Q: What does r2SCAN+U give for Cl4I2NpTl2 (I4/mmm)?
A: The electrons per atom (filled shells, I 5p) is 5.2, the band centre from the valence band top (filled shells, I 5p) is -1.06 eV, the electrons per atom (filled shells, Cl 3p) is 5.3 and the band centre from the valence band top (filled shells, Cl 3p) is -2.02 eV.